Simulation summary

Q: What does DFT (r2SCAN) give for AgGa2Zn6 (Immm, no. 71)?
A: The R(450 nm) is 74 %, the R(550 nm) is 73 %, the R(633 nm) is 70 % and the R(650 nm) is 70 %.

Q: What does DFT (r2SCAN) give for AgBaMg3 (P63/mmc, no. 194)?
A: The R(450 nm) is 57 %, the R(550 nm) is 59 %, the R(633 nm) is 60 % and the R(650 nm) is 60 %.

Q: What does DFT (r2SCAN) give for IrTaV2 (P42/mmc, no. 131)?
A: The R(450 nm) is 63 %, the R(550 nm) is 66 %, the R(633 nm) is 67 % and the R(650 nm) is 67 %.

Q: What does DFT (r2SCAN) give for GaLa2Pd9 (Cmmm, no. 65)?
A: The R(450 nm) is 56 %, the R(550 nm) is 58 %, the R(633 nm) is 61 % and the R(650 nm) is 61 %.

Q: What does DFT (r2SCAN) give for CHfSnTi2 (P4/mmm, no. 123)?
A: The R(450 nm) is 42 %, the R(550 nm) is 49 %, the R(633 nm) is 46 % and the R(650 nm) is 45 %.

Task: estimate the DFT (r2SCAN) result for Ru2Y (Fd-3m, no. 227).
Answer: R(450 nm) 72 %, R(550 nm) 71 %, R(633 nm) 76 % and R(650 nm) 75 %

Task: estimate the DFT (r2SCAN) result for Cu2Na2S4Sn (C2/m, no. 12).
Answer: R(450 nm) 17 %, R(550 nm) 25 %, R(633 nm) 33 % and R(650 nm) 33 %

Q: What does DFT (r2SCAN) give for Ir4Sc5Zr (P4/mmm, no. 123)?
A: The R(450 nm) is 41 %, the R(550 nm) is 54 %, the R(633 nm) is 60 % and the R(650 nm) is 61 %.

Q: What does DFT (r2SCAN) give for CuSSeZn (R3m, no. 160)?
A: The R(450 nm) is 9 %, the R(550 nm) is 4 %, the R(633 nm) is 11 % and the R(650 nm) is 20 %.

Q: What does DFT (r2SCAN) give for LaFe4B (P6/mmm)?
A: The R(450 nm) is 54 %, the R(550 nm) is 56 %, the R(633 nm) is 55 % and the R(650 nm) is 54 %.

Task: estimate the DFT (r2SCAN) result for CeRh3 (Pm-3m, no. 221).
Answer: R(450 nm) 53 %, R(550 nm) 54 %, R(633 nm) 72 % and R(650 nm) 73 %

Task: estimate the DFT (r2SCAN) result for Sc5GeSe5 (C2/m).
Answer: R(450 nm) 33 %, R(550 nm) 32 %, R(633 nm) 31 % and R(650 nm) 32 %